Simulation summary

* HfCo3B2 (space group P6/mmm): optB88-vdW cell volume V (6 atoms) 60.95 Å³, volume per atom 10.16 Å³